{"compound": "NH4Ga(NH3)F4", "space_group": "C2/m", "method": "r2SCAN+rVV10", "energy above hull (E_hull) [meV per atom]": 5, "crystal binding energy relative to isolated atoms [eV atom⁻¹]": 3.73, "crystal density [g/cm^3]": 2.75}
{"compound": "BiIn2GaS6", "space_group": "C2/c, no. 15", "method": "r2SCAN+rVV10", "main component Vzz of the EFG tensor at Bi [×10²¹ V/m²]": 11.1, "Bi quadrupolar asymmetry parameter ηQ": 0.69, "Bi NQCC (absolute value) [MHz]": 113, "highest nuclear quadrupole resonance frequency of bismuth [MHz]": 18.1, "main component Vzz of the EFG tensor at In [×10²¹ V/m²]": -11.0, "In quadrupolar asymmetry parameter ηQ": 0.56}